First-principles data

orthorhombic intermetallic HfTaAl2 [No. 65] | DFT (r2SCAN) | lowest optical phonon at the zone centre (negative if imaginary) 75.76 cm⁻¹ | mean linear thermal expansion coefficient at 300 K 7.430 10⁻⁶/K | mean Grüneisen parameter at 300 K 1.428 | heat capacity at constant pressure at 300 K 93.76 J/(mol K) | entropy at 298.15 K 122.36 J/(mol K)
Eu2VO4(CO3) [P-1] | DFT (r2SCAN) | energy above hull 0.0 meV/atom | cohesive energy 6.11 eV/atom | states at Fermi level 0.93 per eV per atom | unenhanced Sommerfeld coefficient 24.2 mJ/(mol K²) | density 5.62 g/cm³
Fe2NiIr5 [I4/mmm] | DFT (r2SCAN) | energy above hull 42 meV/atom | cohesive energy 6.28 eV/atom | states at Fermi level 0.80 per eV per atom | unenhanced Sommerfeld coefficient 15.04 mJ/(mol K²) | density 17.56 g/cm³ | formation energy with spin-orbit coupling -0.082 eV/atom
tetragonal Zr2Ru5Si2Sb [No. 127] | DFT (r2SCAN) | energy above hull 16 meV/atom | cohesive energy 6.18 eV/atom | states at Fermi level 0.32 per eV per atom | unenhanced Sommerfeld coefficient 7.6 mJ/(mol K²) | density 9.20 g/cm³ | formation energy with spin-orbit coupling -0.698 eV/atom
tetragonal titanium manganese ruthenium boride (Ti9Mn2Ru18B8) [No. 127] | DFT (r2SCAN) | energy above hull 1 meV/atom | cohesive energy 6.35 eV/atom | states at Fermi level 0.38 per eV per atom | unenhanced Sommerfeld coefficient 32.9 mJ/(mol K²) | density 8.86 g/cm³
Ba3CaSi2 [Ibam] | DFT (r2SCAN) | vibrational entropy (50 K) 51.0 J/(mol K) | vibrational entropy (100 K) 115.2 J/(mol K) | vibrational entropy (200 K) 204.0 J/(mol K) | vibrational entropy (298 K) 260.4 J/(mol K) | vibrational entropy (600 K) 363.6 J/(mol K) | vibrational entropy (1000 K) 439.2 J/(mol K)
Ti3ZnC [R-3m] | PBEsol+DMFT | electronic heat capacity coefficient γ 9.675 mJ/(mol K²)
bulk NiSn | DFT (r2SCAN) | volume change on forming from the elements -10.7 % | heat of formation -52.6 kJ/mol | energy above competing phases -3.6 kJ/mol | Young's modulus 144 GPa | bulk modulus 125 GPa | shear modulus 55 GPa